First-principles data

| Formula | Symmetry | Functional | Remark | Total spin moment [μB per formula unit] |
|---|---|---|---|---|
| BeCu | R-3m | r²SCAN | - | 0.00 |
| Al2B4MoTc3 | Amm2 | r²SCAN | - | 0.00 |
| F6MgSi | R-3 | HSE | - | 0.00 |
| In2Te6Zn3 | Cm | r²SCAN | - | 0.00 |
| Fe9Mn3O16 | Pm | r2SCAN+U | - | 21.0 |
| Co4NbTi5 | P4/mmm | LDA | doubtful | 0.00 |
| BiIrLaO6 | P-31c | MS-B86bl | another spin order may be lower | 1.00 |
| S4SbSc5 | Immm | r2SCAN+rVV10 | - | 0.00 |
| Ba4CuO5 | I4/m | HSE | another spin order may be lower | 1.0 |
| F6K2NiPd | I4/m | r2SCAN+U | - | 0.00 |
| AlCo16Fe6Zr6 | Fm-3m | r²SCAN | - | 33.6 |
| AgAtO2Sr2 | R-3m | r²SCAN | - | 0.00 |
| Cs3LiSn4 | P-1 | r²SCAN | - | 0.00 |
| NaCrTiO4 | P21/m | r2SCAN+U | - | 0.00 |
| AlB2Ti3 | Pmmm | r²SCAN | - | 0.00 |
| C3CaCsN3 | Fm-3m | r2SCAN+rVV10 | - | 0.00 |